When a substitutional nitrogen impurity at the sulfur site in ordered SrSe0.75S0.25 (R-3m) (at the chemical potential limit most favorable to the defect) is calculated with r²SCAN+rVV10 with HSE06 band edges, the midgap formation energy is 1.37 eV.